At the r2SCAN level, Mo1 V3 Zr2 [R-3m, rhombohedral] shows a plasma frequency of 3.71 eV, a rms Fermi velocity of 2.70 ×10⁵ m/s, a resistivity times mean free path of 10.2 ×10⁻¹⁶ Ω m², a lowest plasma frequency of 3.57 eV, a highest plasma frequency of 3.96 eV and a resistivity times mean free path along best axis of 8.59 ×10⁻¹⁶ Ω m².
At the r2SCAN level, Mg5 Si3 [P4/ncc, tetragonal] shows a plasma frequency of 3.02 eV, a rms Fermi velocity of 4.91 ×10⁵ m/s, a resistivity times mean free path of 29.0 ×10⁻¹⁶ Ω m², a lowest plasma frequency of 2.07 eV, a highest plasma frequency of 3.39 eV and a resistivity times mean free path along best axis of 23.5 ×10⁻¹⁶ Ω m².
According to r2SCAN, SrIn2Sn2 [P-3m1] has a plasma frequency of 2.26 eV, a rms Fermi velocity of 5.74 ×10⁵ m/s, a resistivity times mean free path of 59.4 ×10⁻¹⁶ Ω m², a lowest plasma frequency of 1.71 eV, a highest plasma frequency of 2.48 eV and a resistivity times mean free path along best axis of 51.2 ×10⁻¹⁶ Ω m².
At the r2SCAN level, Ag1 Sc1 Zr2 [P4mm, tetragonal] shows a plasma frequency of 2.91 eV, a rms Fermi velocity of 3.17 ×10⁵ m/s, a resistivity times mean free path of 19.3 ×10⁻¹⁶ Ω m², a lowest plasma frequency of 2.62 eV, a highest plasma frequency of 3.05 eV and a resistivity times mean free path along best axis of 17.2 ×10⁻¹⁶ Ω m².
At the r2SCAN level, Cu4 Rh3 Ti4 [Immm, orthorhombic] shows a plasma frequency of 3.12 eV, a rms Fermi velocity of 2.95 ×10⁵ m/s, a resistivity times mean free path of 16.3 ×10⁻¹⁶ Ω m², a lowest plasma frequency of 1.58 eV, a highest plasma frequency of 4.18 eV and a resistivity times mean free path along best axis of 9.55 ×10⁻¹⁶ Ω m².
According to r2SCAN+rVV10, Ag1 Sb4 [P2_1/c, monoclinic] has a plasma frequency of 3.04 eV, a rms Fermi velocity of 5.61 ×10⁵ m/s, a resistivity times mean free path of 31.9 ×10⁻¹⁶ Ω m², a lowest plasma frequency of 2.78 eV, a highest plasma frequency of 3.38 eV and a resistivity times mean free path along best axis of 25.1 ×10⁻¹⁶ Ω m².
According to r2SCAN, LaSc4Al5 [P4/mmm] has a plasma frequency of 2.90 eV, a rms Fermi velocity of 3.94 ×10⁵ m/s, a resistivity times mean free path of 24.5 ×10⁻¹⁶ Ω m², a lowest plasma frequency of 1.66 eV, a highest plasma frequency of 3.35 eV and a resistivity times mean free path along best axis of 18.9 ×10⁻¹⁶ Ω m².
According to r2SCAN, Nb1 Rh2 [Pnma, orthorhombic] has a plasma frequency of 3.55 eV, a rms Fermi velocity of 3.24 ×10⁵ m/s, a resistivity times mean free path of 13.9 ×10⁻¹⁶ Ω m², a lowest plasma frequency of 2.28 eV, a highest plasma frequency of 4.24 eV and a resistivity times mean free path along best axis of 10.4 ×10⁻¹⁶ Ω m².
At the r2SCAN level, Ag1 La2 Zn1 [Pmm2, orthorhombic] shows a plasma frequency of 3.56 eV, a rms Fermi velocity of 4.44 ×10⁵ m/s, a resistivity times mean free path of 18.2 ×10⁻¹⁶ Ω m², a lowest plasma frequency of 3.36 eV, a highest plasma frequency of 3.69 eV and a resistivity times mean free path along best axis of 16.1 ×10⁻¹⁶ Ω m².
According to r2SCAN, Ir1 Sn8 Sr2 [P4/mmm, tetragonal] has a plasma frequency of 3.26 eV, a rms Fermi velocity of 6.56 ×10⁵ m/s, a resistivity times mean free path of 32.4 ×10⁻¹⁶ Ω m², a lowest plasma frequency of 2.59 eV, a highest plasma frequency of 3.55 eV and a resistivity times mean free path along best axis of 27.9 ×10⁻¹⁶ Ω m².
At the r2SCAN+rVV10 level, Au1 Ba2 N1 Pt1 [P4/mmm, tetragonal] shows a plasma frequency of 3.96 eV, a rms Fermi velocity of 6.16 ×10⁵ m/s, a resistivity times mean free path of 20.6 ×10⁻¹⁶ Ω m², a lowest plasma frequency of 3.53 eV, a highest plasma frequency of 4.69 eV and a resistivity times mean free path along best axis of 14.6 ×10⁻¹⁶ Ω m².
At the r2SCAN level, LaNiAuGe2 [P4/nmm] shows a plasma frequency of 4.67 eV, a rms Fermi velocity of 6.56 ×10⁵ m/s, a resistivity times mean free path of 15.6 ×10⁻¹⁶ Ω m², a lowest plasma frequency of 3.46 eV, a highest plasma frequency of 5.17 eV and a resistivity times mean free path along best axis of 12.8 ×10⁻¹⁶ Ω m².
According to r2SCAN, Ge2 Pt1 Ru1 Y1 [I-4m2, tetragonal] has a plasma frequency of 4.13 eV, a rms Fermi velocity of 5.33 ×10⁵ m/s, a resistivity times mean free path of 17.5 ×10⁻¹⁶ Ω m², a lowest plasma frequency of 3.47 eV, a highest plasma frequency of 5.21 eV and a resistivity times mean free path along best axis of 12.1 ×10⁻¹⁶ Ω m².
According to r2SCAN+rVV10, RbKPb2Bi2 [Imm2] has a plasma frequency of 3.92 eV, a rms Fermi velocity of 10.3 ×10⁵ m/s, a resistivity times mean free path of 33.3 ×10⁻¹⁶ Ω m², a lowest plasma frequency of 0.49 eV, a highest plasma frequency of 4.86 eV and a resistivity times mean free path along best axis of 22.3 ×10⁻¹⁶ Ω m².
According to r2SCAN+rVV10, Br1 Cl5 Ir1 Rb2 [I4mm, tetragonal] has a plasma frequency of 1.29 eV, a rms Fermi velocity of 1.61 ×10⁵ m/s, a resistivity times mean free path of 49.4 ×10⁻¹⁶ Ω m² and a spin polarisation of current of -100 %.
According to r2SCAN, Mg5Au4Zn4 [I4/m] has a plasma frequency of 5.57 eV, a rms Fermi velocity of 8.96 ×10⁵ m/s, a resistivity times mean free path of 15.3 ×10⁻¹⁶ Ω m², a lowest plasma frequency of 4.98 eV, a highest plasma frequency of 6.59 eV and a resistivity times mean free path along best axis of 11.4 ×10⁻¹⁶ Ω m².
At the r2SCAN level, Zr2TiNi2Pd2As4 [Pm] shows a plasma frequency of 0.85 eV, a rms Fermi velocity of 1.74 ×10⁵ m/s, a resistivity times mean free path of 128 ×10⁻¹⁶ Ω m², a lowest plasma frequency of 0.51 eV, a highest plasma frequency of 1.04 eV and a resistivity times mean free path along best axis of 82.1 ×10⁻¹⁶ Ω m².
According to r2SCAN, Co1 Fe1 La1 Si2 [I-4m2, tetragonal] has a plasma frequency of 2.46 eV, a rms Fermi velocity of 2.35 ×10⁵ m/s, a resistivity times mean free path of 20.3 ×10⁻¹⁶ Ω m², a lowest plasma frequency of 2.29 eV, a highest plasma frequency of 2.54 eV and a resistivity times mean free path along best axis of 19.0 ×10⁻¹⁶ Ω m².
At the r2SCAN+rVV10 level, Cu1 Pa1 Te4 Tl1 [P2_1/m, monoclinic] shows a plasma frequency of 2.04 eV, a rms Fermi velocity of 5.14 ×10⁵ m/s, a resistivity times mean free path of 64.3 ×10⁻¹⁶ Ω m², a lowest plasma frequency of 0.12 eV, a highest plasma frequency of 3.53 eV and a resistivity times mean free path along best axis of 21.6 ×10⁻¹⁶ Ω m².
At the r2SCAN level, B2 Pt3 Rh1 [Pm, monoclinic] shows a plasma frequency of 5.23 eV, a rms Fermi velocity of 6.64 ×10⁵ m/s, a resistivity times mean free path of 12.7 ×10⁻¹⁶ Ω m², a lowest plasma frequency of 4.18 eV, a highest plasma frequency of 6.07 eV and a resistivity times mean free path along best axis of 9.74 ×10⁻¹⁶ Ω m².
At the r2SCAN level, Bi1 O6 Pt1 Te1 [P-31c, trigonal] shows a plasma frequency of 2.29 eV, a rms Fermi velocity of 3.82 ×10⁵ m/s, a resistivity times mean free path of 36.2 ×10⁻¹⁶ Ω m², a lowest plasma frequency of 2.26 eV, a highest plasma frequency of 2.36 eV and a resistivity times mean free path along best axis of 34.2 ×10⁻¹⁶ Ω m².
According to r2SCAN, Ba1 Ni4 Sb12 [Im-3, cubic] has a plasma frequency of 3.83 eV, a rms Fermi velocity of 4.42 ×10⁵ m/s and a resistivity times mean free path of 16.4 ×10⁻¹⁶ Ω m².
At the r2SCAN level, Ni6 Pt5 V1 [Immm, orthorhombic] shows a plasma frequency of 3.99 eV, a rms Fermi velocity of 2.78 ×10⁵ m/s, a resistivity times mean free path of 10.3 ×10⁻¹⁶ Ω m², a lowest plasma frequency of 3.97 eV, a highest plasma frequency of 4.01 eV and a resistivity times mean free path along best axis of 10.0 ×10⁻¹⁶ Ω m².
At the r2SCAN level, Ag5 Mg6 Sn1 [Immm, orthorhombic] shows a plasma frequency of 6.12 eV, a rms Fermi velocity of 10.2 ×10⁵ m/s, a resistivity times mean free path of 13.9 ×10⁻¹⁶ Ω m², a lowest plasma frequency of 5.71 eV, a highest plasma frequency of 6.78 eV and a resistivity times mean free path along best axis of 11.5 ×10⁻¹⁶ Ω m².
At the r2SCAN level, Ho2Cu2In [P4/mbm] shows a plasma frequency of 3.92 eV, a rms Fermi velocity of 3.94 ×10⁵ m/s, a resistivity times mean free path of 13.8 ×10⁻¹⁶ Ω m², a lowest plasma frequency of 3.23 eV, a highest plasma frequency of 5.01 eV and a resistivity times mean free path along best axis of 9.39 ×10⁻¹⁶ Ω m².
According to r2SCAN, Mn5B6 [Cmmm] has a plasma frequency of 3.41 eV, a rms Fermi velocity of 3.52 ×10⁵ m/s, a resistivity times mean free path of 16.0 ×10⁻¹⁶ Ω m², a lowest plasma frequency of 2.64 eV, a highest plasma frequency of 3.82 eV and a resistivity times mean free path along best axis of 12.8 ×10⁻¹⁶ Ω m².
According to r2SCAN+rVV10, Bi1 Ca1 Zn1 [C2/m, monoclinic] has a plasma frequency of 0.29 eV, a rms Fermi velocity of 2.09 ×10⁵ m/s, a lowest plasma frequency of 0.23 eV and a highest plasma frequency of 0.33 eV.
At the r2SCAN level, ordered Zr0.5Ti2.5Mn2 [P4/mmm, tetragonal] shows a plasma frequency of 3.96 eV, a rms Fermi velocity of 3.05 ×10⁵ m/s, a resistivity times mean free path of 10.3 ×10⁻¹⁶ Ω m², a lowest plasma frequency of 2.44 eV, a highest plasma frequency of 4.53 eV and a resistivity times mean free path along best axis of 7.85 ×10⁻¹⁶ Ω m².
According to r2SCAN, Mn1 Sc8 Zn2 [C2/m, monoclinic] has a plasma frequency of 1.21 eV, a rms Fermi velocity of 1.38 ×10⁵ m/s, a resistivity times mean free path of 48.8 ×10⁻¹⁶ Ω m², a lowest plasma frequency of 1.06 eV, a highest plasma frequency of 1.33 eV and a resistivity times mean free path along best axis of 40.0 ×10⁻¹⁶ Ω m².
According to r2SCAN, Mg8InGa5 [I-4] has a plasma frequency of 4.70 eV, a rms Fermi velocity of 6.48 ×10⁵ m/s, a resistivity times mean free path of 16.4 ×10⁻¹⁶ Ω m², a lowest plasma frequency of 4.47 eV, a highest plasma frequency of 5.13 eV and a resistivity times mean free path along best axis of 15.5 ×10⁻¹⁶ Ω m².
At the r2SCAN level, Ba3Pd2Au3 [Cmcm] shows a plasma frequency of 2.43 eV, a rms Fermi velocity of 4.64 ×10⁵ m/s, a resistivity times mean free path of 42.0 ×10⁻¹⁶ Ω m², a lowest plasma frequency of 1.93 eV, a highest plasma frequency of 2.74 eV and a resistivity times mean free path along best axis of 33.3 ×10⁻¹⁶ Ω m².
According to r2SCAN, Ir2 La1 Zn9 [I4_1/amd, tetragonal] has a plasma frequency of 3.34 eV, a rms Fermi velocity of 4.08 ×10⁵ m/s, a resistivity times mean free path of 19.3 ×10⁻¹⁶ Ω m², a lowest plasma frequency of 3.25 eV, a highest plasma frequency of 3.38 eV and a resistivity times mean free path along best axis of 18.7 ×10⁻¹⁶ Ω m².